First-principles data

Task: estimate the r²SCAN+rVV10 result for hexagonal CuI(101̄0)/tetragonal Sm₂O₂Te(102).
Answer: interface separation energy 0.55 J/m2, shortest film–substrate distance 1.90 Å and interface dipole potential 1.24 eV

Q: What does r²SCAN+rVV10 give for C₁₆H₁₈N₂Zn (space group No. 2)?
A: The convex hull distance ΔE_hull is 215 meV per atom, the cohesive energy of the solid is 4.75 eV per atom and the mass density is 1.46 g/cm³.

Q: What does r²SCAN+SOC give for conduction electrons in AlRhO₃ (space group No. 194)?
A: The thermoelectric power (TEP) at 300 K with doping of 1e+18 per cubic centimetre is -690 μV/K, the thermoelectric power (TEP) at 300 K with doping of 1e+19 per cubic centimetre is -492 μV/K, the thermoelectric power (TEP) at 300 K with doping of 1e+20 per cubic centimetre is -297 μV/K and the thermoelectric power (TEP) at 300 K with doping of 1e+21 per cubic centimetre is -125 μV/K.

Task: estimate the r2SCAN result for CaFeZnP (space group No. 129).
Answer: avg. spin mag. moment per Fe (own + induced) 2.22 Bohr magnetons

Q: What does r²SCAN+rVV10 give for a vertical MoSSe/WSSe heterostructure of monolayers?
A: The interlayer binding energy per unit area is 17.78 meV/Å^2, the separation between the two sheets is 3.569 Å and the interface dipole energy is 0.024 eV.

Task: estimate the HSE06+SOC result for Ca₄Sb₂Te (space group No. 122).
Answer: intrinsic electrical conductivity divided by the relaxation time at 900 K 0.00038 ×10¹⁸ per Ω m s

Task: estimate the r²SCAN+rVV10 result for RbSrInBr₆ (space group No. 163).
Answer: magnitude of the Sr quadrupole coupling constant 17.3 MHz, frequency of the uppermost Sr NQR line 2.89 MHz, principal component of the electric field gradient at the indium site -0.69 ×10²¹ V/m², In-site field-gradient asymmetry parameter 0.00, magnitude of the In quadrupole coupling constant 13.0 MHz and frequency of the uppermost In NQR line 2.16 MHz

Task: estimate the HSE06 result for a Hf atom occupying a Ge lattice site complexed with a N atom occupying an O lattice site in quartz-type germanium dioxide.
Answer: net spin magnetic moment m_s at defect charge +1 2 Bohr magnetons, net spin magnetic moment m_s at defect charge 0 1 Bohr magnetons and net spin magnetic moment m_s at defect charge -1 0 Bohr magnetons

Task: estimate the r2SCAN result for LaMg₅P₄ (space group No. 164).
Answer: plasma frequency ω_p 2.60 eV, Fermi velocity v_F (rms) 6.08 ×10⁵ m/s, λ × ρ_0 44.3 ×10⁻¹⁶ Ω m², min. plasma freq. 0.25 eV, largest intraband plasma frequency 3.18 eV and product of resistivity and electron mean free path along the most favourable axis 29.6 ×10⁻¹⁶ Ω m²

Task: estimate the r2SCAN result for Cs₃K₃MgF₈ (space group No. 166).
Answer: calculated electronic band gap 5.4 eV

Q: What does r2SCAN give for Ni3In (space group P63/mmc) (at 600 K)?
A: The median free path of the heat carriers is 5.6 nm, the thermal-conductivity-weighted median phonon group velocity is 2.4 km s⁻¹ and the median heat-carrier lifetime is 2.2 ps.

Task: estimate the r2SCAN result for Ag₂CuP₄O₁₂ (space group No. 15).
Answer: shear modulus of elasticity 22.9 GPa, E 59.1 GPa, Poisson's ratio 0.29, mass density 4.06 g/cm³, incompressibility K 41.2 GPa and universal anisotropy index (5G_V/G_R + K_V/K_R − 6) 2.3

Q: What does HSE06 give for the (101̄) surface plane of LiMo₂SbO₈ (space group No. 15) (top layer 2 O, then O, from the bulk band edges)?
A: The VBM depth below vacuum is 7.9 eV.

Task: estimate the r2SCAN result for La₂VRh₃As₄ (space group No. 115).
Answer: cell volume per atom 19 Å3/atom

Q: What does r²SCAN+U give for Fe₂MoO₄ (molybdenum ferrite) (space group No. 12)?
A: The maximum phonon frequency is 684 1/cm, the mean vibrational frequency is 347 1/cm, the equivalent Debye temperature for the first phonon frequency moment is 665 K, the maximum phonon gap is 29 1/cm, the zero-point energy is 64.5 meV per atom and the mass-specific isochoric heat capacity at 298 K is 0.501 J/g·K.

Q: What does HSE06 give for ordered Ge₀.₅Si₂.₅C (space group No. 38) (P = 3 GPa)?
A: The cell volume per atom is 15 Å3/atom.

Task: estimate the r2SCAN result for BaCuTiS₃ (space group No. 63) (evaluated at temperature T = 300 K).
Answer: κ_ph ∥ a 3.9 W/mK, κ_lat (b axis) 2.6 W/mK and κ_L along c 2.9 W/mK

Task: estimate the PET-OMAD-S (machine-learned potential) result for TiW₅Al₂C₄ (space group No. 156).
Answer: bulk modulus 219 GPa

Q: What does r2SCAN give for Hf2RuAu6 (space group C2/m)?
A: The real permittivity ε′ at 633 nm is 5.9 and the Im(ε) at 633 nm is 21.

Q: What does r2SCAN give for LiUO₂(BO₃) (space group No. 14) (remark: without LO-TO splitting)?
A: The highest Γ-point phonon frequency is 1400 1/cm.

Task: estimate the r2SCAN result for AgMgGaTe₃ (space group No. 8).
Answer: non-SOC r2SCAN band gap 0.62 eV

Q: What does r²SCAN+U give for paramontroseite VO2 (space group Pnma)?
A: The colour parameter L* is 43, the a* value is -4, the CIE b* is -11 and the C*_ab is 12.

Task: estimate the PBEsol result for HfTiInN (space group No. 164).
Answer: lowest Γ-point phonon frequency excluding acoustic modes (imaginary reported as negative) 62.61 1/cm, phonon contribution to the basal-plane electrical resistivity at 300 K 25.77 μΩ-cm, phonon-induced electrical resistivity in the c direction at 300 K 60.17 μΩ-cm, electron-phonon coupling strength λ 0.356 and electronic mean free path at T = 300 K 8.321 nm

Q: What does r2SCAN give for K2GeTe3O12 (space group R-3m)?
A: The magnitude of the Ge quadrupole coupling constant is 2.78 MHz, the frequency of the uppermost Ge NQR line is 0.464 MHz, the principal component of the electric field gradient at the tellurium site is -16.4 ×10²¹ V/m² and the Te-site field-gradient asymmetry parameter is 0.18.